Calculated properties

r2SCAN meta-GGA run on CuSO4 (Pnma) finished: modulus of the sulfur nuclear quadrupole coupling e²Qq/h = 4.84 MHz, frequency of the uppermost S NQR line = 2.48 MHz
r2SCAN+U run on Mg₂CrO₂(BO₃) (Pbam, orthorhombic) finished: modulus of the boron nuclear quadrupole coupling e²Qq/h = 2.67 MHz, frequency of the uppermost B NQR line = 1.34 MHz
r2SCAN+U run on CuNiCoO₄ (C2/m, monoclinic) finished: modulus of the nickel nuclear quadrupole coupling e²Qq/h = 5.79 MHz, frequency of the uppermost Ni NQR line = 3.11 MHz
r2SCAN meta-GGA run on RbSO2F (P21/m) finished: modulus of the sulfur nuclear quadrupole coupling e²Qq/h = 35.8 MHz, frequency of the uppermost S NQR line = 19.5 MHz, EFG Vzz (O) = 9.65 ×10²¹ V/m², EFG asymmetry (O) = 0.63, modulus of the oxygen nuclear quadrupole coupling e²Qq/h = 5.97 MHz, frequency of the uppermost O NQR line = 1.68 MHz
r2SCAN+rVV10 run on Ba₂GdGaS₅ (P1̄, triclinic) finished: modulus of the gallium nuclear quadrupole coupling e²Qq/h = 18.2 MHz, frequency of the uppermost Ga NQR line = 10.3 MHz
r2SCAN meta-GGA run on RbCuTiSe₂S (Cmcm, orthorhombic) finished: modulus of the copper nuclear quadrupole coupling e²Qq/h = 10.4 MHz, frequency of the uppermost Cu NQR line = 5.61 MHz, EFG Vzz (Ti) = -1.58 ×10²¹ V/m², EFG asymmetry (Ti) = 0.89, modulus of the titanium nuclear quadrupole coupling e²Qq/h = 9.44 MHz, frequency of the uppermost Ti NQR line = 1.85 MHz
r2SCAN+rVV10 run on CsCaBiCl₆ (P312, trigonal) finished: modulus of the calcium nuclear quadrupole coupling e²Qq/h = 0.131 MHz, frequency of the uppermost Ca NQR line = 0.028 MHz, EFG Vzz (Bi) = 0.011 ×10²¹ V/m², EFG asymmetry (Bi) = 0.00, modulus of the bismuth nuclear quadrupole coupling e²Qq/h = 0.110 MHz, frequency of the uppermost Bi NQR line = 0.018 MHz
r2SCAN+rVV10 run on NbTcS₄ (Pm, monoclinic) finished: modulus of the technetium nuclear quadrupole coupling e²Qq/h = 33.3 MHz, frequency of the uppermost Tc NQR line = 5.53 MHz
r2SCAN meta-GGA run on Ir₂ZnGe (P4/mmm, tetragonal) finished: modulus of the germanium nuclear quadrupole coupling e²Qq/h = 3.24 MHz, frequency of the uppermost Ge NQR line = 0.539 MHz
r2SCAN meta-GGA run on Sr₄GaNbO₈ (P2₁/c, monoclinic) finished: modulus of the niobium nuclear quadrupole coupling e²Qq/h = 19.3 MHz, frequency of the uppermost Nb NQR line = 3.11 MHz
r2SCAN+rVV10 run on Tl3IBrF (P21/m) finished: modulus of the bromine nuclear quadrupole coupling e²Qq/h = 16.1 MHz, frequency of the uppermost Br NQR line = 9.07 MHz, EFG Vzz (F) = 1.66 ×10²¹ V/m², EFG asymmetry (F) = 0.42
r2SCAN meta-GGA run on KBiW2O8 (C2/c) finished: modulus of the bismuth nuclear quadrupole coupling e²Qq/h = 147 MHz, frequency of the uppermost Bi NQR line = 24.4 MHz, EFG Vzz (W) = 29.6 ×10²¹ V/m², EFG asymmetry (W) = 0.77
r2SCAN meta-GGA run on Au₃Ga₂Bi₂ (C2/m, monoclinic) finished: modulus of the bismuth nuclear quadrupole coupling e²Qq/h = 229 MHz, frequency of the uppermost Bi NQR line = 36.9 MHz
r2SCAN meta-GGA run on La2TiP2N6 (R-3m) finished: modulus of the titanium nuclear quadrupole coupling e²Qq/h = 0.700 MHz, frequency of the uppermost Ti NQR line = 0.150 MHz, EFG Vzz (P) = -2.07 ×10²¹ V/m², EFG asymmetry (P) = 0.00, EFG Vzz (N) = 1.41 ×10²¹ V/m², EFG asymmetry (N) = 0.29
r2SCAN meta-GGA run on CsBa(CO₃)₂ (C2/c, monoclinic) finished: modulus of the barium nuclear quadrupole coupling e²Qq/h = 7.67 MHz, frequency of the uppermost Ba NQR line = 3.84 MHz, EFG Vzz (C) = 2.98 ×10²¹ V/m², EFG asymmetry (C) = 0.09
r2SCAN+U run on BaCrF₆ (C2/m, monoclinic) finished: modulus of the chromium nuclear quadrupole coupling e²Qq/h = 40.5 MHz, frequency of the uppermost Cr NQR line = 20.4 MHz
r2SCAN meta-GGA run on ussingite (Na₂AlSi₃O₈(OH)) finished: modulus of the hydrogen nuclear quadrupole coupling e²Qq/h = 0.115 MHz, frequency of the uppermost H NQR line = 0.089 MHz
r2SCAN meta-GGA run on Pd2GaBi (Pmmn) finished: modulus of the gallium nuclear quadrupole coupling e²Qq/h = 23.1 MHz, frequency of the uppermost Ga NQR line = 12.9 MHz, EFG Vzz (Bi) = -9.98 ×10²¹ V/m², EFG asymmetry (Bi) = 0.02, modulus of the bismuth nuclear quadrupole coupling e²Qq/h = 102 MHz, frequency of the uppermost Bi NQR line = 17.0 MHz
r2SCAN meta-GGA run on SrCaMg₂Sn₂ (P3m1, trigonal) finished: modulus of the calcium nuclear quadrupole coupling e²Qq/h = 0.072 MHz, frequency of the uppermost Ca NQR line = 0.015 MHz
r2SCAN+rVV10 run on CsLi₂AcSb₂ (P3̄m1, trigonal) finished: modulus of the antimony nuclear quadrupole coupling e²Qq/h = 25.5 MHz, frequency of the uppermost Sb NQR line = 7.66 MHz
r2SCAN meta-GGA run on LaCuGa (C2/m, monoclinic) finished: modulus of the copper nuclear quadrupole coupling e²Qq/h = 25.8 MHz, frequency of the uppermost Cu NQR line = 13.1 MHz, EFG Vzz (Ga) = 4.89 ×10²¹ V/m², EFG asymmetry (Ga) = 0.23, modulus of the gallium nuclear quadrupole coupling e²Qq/h = 20.2 MHz, frequency of the uppermost Ga NQR line = 10.2 MHz
r2SCAN meta-GGA run on LaNiRhSbP (P4/nmm, tetragonal) finished: modulus of the antimony nuclear quadrupole coupling e²Qq/h = 71.2 MHz, frequency of the uppermost Sb NQR line = 21.4 MHz, EFG Vzz (P) = -3.19 ×10²¹ V/m², EFG asymmetry (P) = 0.00
r2SCAN meta-GGA run on LaRu₂B₂ (Fddd, orthorhombic) finished: modulus of the ruthenium nuclear quadrupole coupling e²Qq/h = 149 MHz, frequency of the uppermost Ru NQR line = 42.7 MHz, EFG Vzz (B) = -1.06 ×10²¹ V/m², EFG asymmetry (B) = 0.78, modulus of the boron nuclear quadrupole coupling e²Qq/h = 1.04 MHz, frequency of the uppermost B NQR line = 0.572 MHz
r2SCAN+U run on Li2CoAlO4 (C2/m) finished: modulus of the cobalt nuclear quadrupole coupling e²Qq/h = 12.7 MHz, frequency of the uppermost Co NQR line = 2.69 MHz, EFG Vzz (Al) = 0.59 ×10²¹ V/m², EFG asymmetry (Al) = 0.07, modulus of the aluminum nuclear quadrupole coupling e²Qq/h = 2.11 MHz, frequency of the uppermost Al NQR line = 0.631 MHz